Simulation summary

We ran DFT (r2SCAN) on KBiSTe (R3m) and found that its conventional cell volume (hexagonal axes, 12 atoms) is 383.9 Å³.
When Zn3Ti2N4 (Pmc21) is calculated with DFT (r2SCAN), the unit cell volume (72 atoms) is 888.5 Å³.
We ran MACE-MPA-0 (machine-learned potential) on CaFe2HfO6 (R3) (remark: not the ground state) and found that its volume of the unit cell (hexagonal axes, Z = 3) is 357.9 Å³ and its volume per atom is 11.93 Å³.
We ran DFT (PBEsol) on ZnSiO3 (Pnma) and found that its cell volume V (20 atoms) is 166.4 Å³.
We ran MACE-MPA-0 (machine-learned potential) on BaGe7P12 (R-3) and found that its unit cell volume (hexagonal axes) is 1300 Å³ and its number of atoms in the cell is 60.
We ran DFT (PBEsol) on NiHgF6 (R-3) and found that its cell volume V (hexagonal axes) is 307.2 Å³ and its number of formula units Z is 3.
When Mg2Zr (I4/mmm) is calculated with DFT (r2SCAN), the unit cell volume (6 atoms) is 133.9 Å³.
When ZrSeN2S (I-4m2) is calculated with DFT (PBEsol), the cell volume V (10 atoms) is 155.6 Å³.
When TiWSi4 (Amm2) is calculated with MACE-MPA-0 (machine-learned potential) (remark: doubtful: it relaxed to a cell whose proportions differ from the given one's by over 8%), the cell volume is 165.1 Å³ and the number of atoms in the cell is 12.
When NaLi2AcP2 (P-3m1) is calculated with PET-OMat-S (machine-learned potential), the cell volume V (6 atoms) is 122.0 Å³.
When Mg2Zn3Te5 (Imm2) is calculated with DFT (PBEsol), the cell volume is 599.7 Å³ and the number of formula units Z is 2.
When MoSiC2 (R3m) is calculated with DFT (PBEsol), the unit cell volume (hexagonal axes) is 137.8 Å³ and the number of formula units Z is 3.
When Co3Ni5Sn4 (P3m1) is calculated with SevenNet-l3i5 (machine-learned potential), the unit cell volume is 166.6 Å³ and the number of formula units Z is 1.
We ran DFT (r2SCAN) on Ti6NbMo (R-3m) and found that its unit cell volume (hexagonal axes, Z = 3) is 408.5 Å³.
When TaAl5 (P4/mmm) is calculated with DFT (r2SCAN), the cell volume V is 96.91 Å³ and the number of atoms in the cell is 6.
We ran DFT (r2SCAN) on Mg3Ga (Pm-3m) and found that its volume of the conventional unit cell is 80.30 Å³ and its number of formula units Z is 1.
We ran MACE-MPA-0 (machine-learned potential) on Pb2BiTaO6 (P4/mmm) and found that its unit cell volume is 156.3 Å³ and its number of formula units Z is 1.
When La4Bi2AsN2 (C2/m) is calculated with DFT (PBEsol), the conventional cell volume (18 atoms) is 539.1 Å³.
When NaSbTeSe (Pm) is calculated with DFT (r2SCAN), the unit cell volume (4 atoms) is 122.7 Å³ and the volume per atom is 30.67 Å³.
We ran optB88-vdW on Ir2AgAuSn8 (I4/mmm) and found that its volume of the unit cell (24 atoms) is 578.2 Å³ and its volume per atom is 24.09 Å³.
When CaGa2O4 (Fd-3m) is calculated with DFT (r2SCAN), the unit cell volume (56 atoms) is 661.5 Å³.
We ran DFT (PBE) on VPd3 (Pm-3m) and found that its volume of the unit cell (Z = 1) is 59.40 Å³.
When K2Mg(CO3)2 (R-3m) is calculated with optB86b-vdW, the conventional cell volume (hexagonal axes, 33 atoms) is 396.0 Å³.
When CsHf2N3 (P-3m1) is calculated with DFT (r2SCAN), the unit cell volume (6 atoms) is 91.18 Å³.